Computed values

Sr4PdCu3 (Pmm2)
functional: MACE-MPA-0 (machine-learned potential)
cell volume V (Z = 1): 229.5 Å³

RbCuPdSe5 (P21/m)
functional: r2SCAN
unit-cell volume: 414.7 Å³
number of atoms in the cell: 16
volume per atom: 25.92 Å³